Calculated properties

Hf0.5Zr0.5B2 (P6/mmm, #191), random solid solution
functional: r²SCAN
alloy mixing energy E_mix: 1.1 meV per atom
mixing enthalpy interaction parameter: 0.013 eV per shared site
mass density: 8.59 g/cm^3
departure of the cell volume from Vegard's law (positive if larger): 0.0 %

Al0.633Mn0.367As (F-43m, #216), random solid solution
functional: r²SCAN
alloy mixing energy E_mix: 38.1 meV per atom
mixing enthalpy interaction parameter: 0.329 eV per shared site
net magnetic spin moment μ_spin: 0.73 μB/atom
mass density: 4.03 g/cm^3
departure of the cell volume from Vegard's law (positive if larger): 0.1 %

Ti2.5Zr2.5Ge3 (P6_3/mcm, #193), random solid solution
functional: r²SCAN
alloy mixing energy E_mix: 41.2 meV per atom
mixing enthalpy interaction parameter: 0.264 eV per shared site
mass density: 6.51 g/cm^3
departure of the cell volume from Vegard's law (positive if larger): 0.9 %

Sc0.75Dy0.25AlO3 (Pnma, #62), random solid solution
functional: r²SCAN
alloy mixing energy E_mix: 13.2 meV per atom
mixing enthalpy interaction parameter: 0.352 eV per shared site
mass density: 5.21 g/cm^3
departure of the cell volume from Vegard's law (positive if larger): 0.3 %

Zr5Ge2.25Sb0.75 (P6_3/mcm, #193), random solid solution
functional: r²SCAN
alloy mixing energy E_mix: 4.1 meV per atom
mixing enthalpy interaction parameter: 0.058 eV per shared site
net magnetic spin moment μ_spin: 0.00 μB/atom
mass density: 7.19 g/cm^3
departure of the cell volume from Vegard's law (positive if larger): 0.1 %

Hf0.629Zr0.371S2 (P-3m1, #164), random solid solution
functional: r2SCAN+rVV10
alloy mixing energy E_mix: 0.5 meV per atom
mixing enthalpy interaction parameter: 0.007 eV per shared site
mass density: 5.16 g/cm^3
departure of the cell volume from Vegard's law (positive if larger): 0.0 %

Cu2ZnSn0.125Ge0.875S4 (I-4, #82), random solid solution
functional: r²SCAN
alloy mixing energy E_mix: 1.3 meV per atom
mixing enthalpy interaction parameter: 0.095 eV per shared site
mass density: 4.43 g/cm^3
departure of the cell volume from Vegard's law (positive if larger): 0.0 %

Ca0.25Y0.75Mn2Ge2 (I4/mmm, #139), random solid solution
functional: r²SCAN
alloy mixing energy E_mix: 4.1 meV per atom
mixing enthalpy interaction parameter: 0.108 eV per shared site
net magnetic spin moment μ_spin: 0.00 μB/atom
mass density: 6.03 g/cm^3
departure of the cell volume from Vegard's law (positive if larger): -0.1 %

CaIr0.25Pt0.75O3 (Cmcm, #63), random solid solution
functional: r²SCAN
alloy mixing energy E_mix: -1.7 meV per atom
mixing enthalpy interaction parameter: -0.044 eV per shared site
net magnetic spin moment μ_spin: 0.00 μB/atom
mass density: 8.23 g/cm^3
departure of the cell volume from Vegard's law (positive if larger): 0.0 %

RhAl0.25Mn0.75 (Pm-3m, #221), random solid solution
functional: r²SCAN
alloy mixing energy E_mix: -17.1 meV per atom
mixing enthalpy interaction parameter: -0.183 eV per shared site
mass density: 9.08 g/cm^3
departure of the cell volume from Vegard's law (positive if larger): 0.1 %

Cu2HgSnTe2.5S1.5 (I-42m, #121), random solid solution
functional: r2SCAN+rVV10
alloy mixing energy E_mix: 28.6 meV per atom
mixing enthalpy interaction parameter: 0.244 eV per shared site
mass density: 6.45 g/cm^3
departure of the cell volume from Vegard's law (positive if larger): -0.1 %

BAs0.969N0.031 (F-43m), random alloy
functional: r²SCAN
alloy mixing energy E_mix: 56.2 meV per atom
mixing enthalpy interaction parameter: 3.772 eV per shared site
mass density: 5.20 g/cm^3
departure of the cell volume from Vegard's law (positive if larger): 0.2 %